Simulation summary

| Compound | Symmetry | System | Functional | Remark | Result |
|---|---|---|---|---|---|
| HoHO | F-43m | electrons | HSE | - | Seebeck coefficient S at T = 900 K and doping concentration 1e+18 cm⁻³ -752 uV/K; Seebeck coefficient S at T = 900 K and doping concentration 1e+19 cm⁻³ -554 uV/K; Seebeck coefficient S at T = 900 K and doping concentration 1e+20 cm⁻³ -358 uV/K; Seebeck coefficient S at T = 900 K and doping concentration 1e+21 cm⁻³ -181 uV/K |
| NaAgInBr6 | #149 | - | r²SCAN+rVV10 | - | average volume per atom 28.9 Å³ per atom |
| Ce4PdPtN4 | #65 | - | r²SCAN | - | average volume per atom 16.1 Å³ per atom |
| LaZn4 | #139 | - | r²SCAN | - | lanthanum 5d density of states at the Fermi energy per eV per lanthanum atom 1.77; lanthanum 4f density of states at the Fermi energy per eV per lanthanum atom 0.11; zinc 3d density of states at the Fermi energy per eV per zinc atom 0.012 |
| BiMgO3 | #62 | conduction electrons | HSE06+SOC | - | Seebeck coefficient S at T = 900 K and doping concentration 1e+18 cm⁻³ 10 uV/K; Seebeck coefficient S at T = 900 K and doping concentration 1e+19 cm⁻³ 9 uV/K; Seebeck coefficient S at T = 900 K and doping concentration 1e+20 cm⁻³ 7 uV/K; Seebeck coefficient S at T = 900 K and doping concentration 1e+21 cm⁻³ -15 uV/K |
| Sr2Mn(PO4)(P2O7) | P21/c | - | r²SCAN+U | - | μ0M 0.22 T |
| GaAlSeS | #164 | 2D sheet, 2 layers | DFT-LDA | - | cleavage energy 0.17 J/m2 |
| SrNbIr | #129 | - | r²SCAN | - | L* 67; a* coordinate in CIELAB color space 6; CIELAB yellow-blue coordinate b* 0.00; chroma C* 6 |
| ZrFe2Sn | #225 | - | GGA-PBEsol | - | frequency of the lowest Γ-point optical mode (negative values denote imaginary frequencies) 205.6 1/cm |
| MgP2 | #96 | - | r²SCAN | without LO-TO splitting | maximum zone-center phonon frequency (no LO-TO splitting) 464 1/cm |
| ZrCo5 | P6/mmm | - | PBEsol+SOC | - | calculated energy gap 0.00 eV |
| Sc2InIrO8 | #65 | at 300 K | r²SCAN | - | frequency below which phonons contribute 50% of κL in 100 nm grains 95 1/cm; frequency below which phonons contribute 90% of κL in 100 nm grains 227 1/cm |
| Ra5CrN5 | #12 | - | r²SCAN+rVV10 | - | bulk modulus K 34 GPa |
| ZnMnBr4 | #166 | - | r²SCAN+U+rVV10 | - | me* in the ab plane 0.55 m_e; me*[001] 40 m_e |
| YMn2B2(100) slab | #139 | 3.4 Å film | r²SCAN | doubtful: it includes the strain energy of another functional's geometry | γ_surf 1.92 J/m2 |
| Lu2TlC | P63/mmc | - | r²SCAN | - | Lu 5d electron count per atom (filled states) 1.9; Lu 4f electron count per atom (filled states) 14; normalized first moment of the occupied Lu 4f projected density of states about EF -4.03 eV; Tl 6s electron count per atom (filled states) 1.4; normalized first moment of the occupied Tl 6s projected density of states about EF -6.05 eV; Tl 6p electron count per atom (filled states) 2.1 |
| CdSeO4 | Cmcm | - | G0W0+BSE | - | binding energy E_bind of the lowest momentum-direct exciton 0.754 eV; index of refraction n at a wavelength of 589 nm accounting for electron-hole attraction 1.800 |
| Hf3Ag2In3 | #71 | - | r²SCAN | - | Fermi-level density of states g(EF) in the presence of SOC 0.41 per eV per atom |
| CaPb2MgO6 | #148 | - | HSE | - | calculated direct band gap 2.66 eV |
| C10H18O5 | #5 | - | r²SCAN+rVV10 | - | ΔE_hull 179 meV/atom; atomisation energy per atom 4.43 eV per atom; density ρ 1.40 g/cm3 |
| Zn3TeSe2 | #9 | - | r²SCAN+rVV10 and r²SCAN | - | Froehlich coupling parameter of the electron polaron 0.315; Eb (electron polaron) 9.2 meV; electron polaron effective mass 0.13 m_e; Fröhlich α (holes) 0.649; polaron binding energy Ep (holes) 19 meV; averaged LO-phonon energy ELO 29 meV |
| HfZr4C5 | #12 | zirconium-site tungsten (W_Zr) (site 1 of 2), 1 in 12 | HSE | doubtful | ΔE_sub 1.86 eV |
| Ba2CaTeO6 | Fm-3m | self-trapped hole | r²SCAN | - | self-trapping energy 0.47 eV; energy level above the valence band maximum 1.78 eV; structural distortion energy ΔE_dist 1.31 eV |
| Sr(VO)2(AsO4)2(011) slab | #19 | O3As (out of O5As) termination above O, As (out of OAs2) and O, from the bulk band edges | HSE | - | conduction band minimum below the vacuum level 4.37 eV |
| Ca3(BH4)3(BO3) | Cmc21 | - | HSE | - | high-frequency dielectric constant 2.78; index of refraction (n) 1.67; birefringence magnitude 0.017; sub-bandgap reflectance 0.063; high-frequency polarizability α∞ 18.7 Å³ per formula unit |
| Ca2Fe10O17 | P321 | (11-20) surface | r²SCAN+U | - | γ_surf 1.18 J/m2 |
| film of trigonal Nd2O2Se(01-11) on orthorhombic PdS2(001) | - | - | r²SCAN+rVV10 | - | separation work 0.505 J/m2; shortest interatomic distance across the interface 2.74 Å; interface dipole potential -0.000505 eV |
| KCd2P3O10 | #11 | - | r²SCAN | - | average volume per atom 13.1 Å³ per atom |
| Sc3AsP | #59 | - | r²SCAN | - | scandium 3d density of states at the Fermi energy per eV per scandium atom 0.79; arsenic 4s density of states at the Fermi energy per eV per arsenic atom 0.004; arsenic 4p density of states at the Fermi energy per eV per arsenic atom 0.047; phosphorus 3p density of states at the Fermi energy per eV per phosphorus atom 0.049 |
| C12H14Cl4CuF2N2 | #14 | - | r²SCAN+rVV10 | - | in-plane effective mass of holes 1.2 m_e; DOS effective mass m*_DOS (holes) 1.3 m_e; valence band effective density of states Nv at 300 K 3.9e+19 cm^-3; energy offset ΔE to the next same-spin valence band 0.10 eV; separation of the valence-band edges of the two spin channels 0.37 eV |
| CoNi2InN | #123 | - | r²SCAN+SOC | - | spin magnetization μ₀M 0.27 T |
| NaGd(SO4)2 | #11 | - | r²SCAN shifted to the HSE06 gap | - | static index of refraction (electronic only) 1.59; high-frequency dielectric constant 2.51; RI at 589 nm 1.59; Δn(λ → ∞) 0.048; birefringence Δn at 589 nm 0.050; Abbe coefficient 96 |